Simulation summary

Task: estimate the PET-OMAD-S (machine-learned potential) result for tetragonal LiSc2CSn [P4/mmm, No. 123].
Answer: VRH shear modulus G 57.35 GPa, Young's modulus E in the Hill approximation 139.7 GPa, elastic modulus C11 212.1 GPa, elastic modulus C12 39.12 GPa, elastic modulus C13 39.21 GPa and elastic modulus C33 114.2 GPa

Task: estimate the SevenNet-0 (machine-learned potential) result for cubic Cu3Mg [Pm-3m, No. 221] (on the lattice of Cu3Ag).
Answer: VRH shear modulus G 29.28 GPa, Young's modulus E in the Hill approximation 79.48 GPa, elastic modulus C11 111.9 GPa, elastic modulus C12 83.42 GPa, elastic modulus C44 47.22 GPa and ν (Hill average) 0.357